First-principles data

compound & symmetry & system & method & remark & energy of substitution [eV] \\
\hline
Sr4Hf3TiO12 & P-1 & F substituting for O (site 5 of 6), 1 in 24 & r²SCAN & doubtful: it includes the strain energy of another functional's geometry & 0.5 \\
Al1 Mo1 N2 Ta2 & P2$_{1}$/m, #11 & Ti at the Ta position (site 1 of 2), 1 out of 8 & MACE-MPA-0 (machine-learned potential) & - & -1.2 \\
Al6AsP5 & Cm & Si substituting for P (site 2 of 3), 1 in 15 & LDA & doubtful: it includes the strain energy of another functional's geometry & 2.7 \\
Mg2 O3 Zn1 & I4/mmm, #139 & P at the O position (next to 2 Mg and 4 Zn), 1 out of 15 & r²SCAN & - & 7.5 \\